## amorphous Ga2O3, Au on Ga's site
HSE06 results
remark: this method missed its lab check; a learned potential made the glass
standard deviation over sites of the vertical level above valence band (charge +1 to 0): 0.35 eV
standard deviation over sites of the vertical level above valence band (charge -1 to 0): 0.20 eV
standard deviation over sites of the vertical level above valence band (charge -2 to -1): 0.16 eV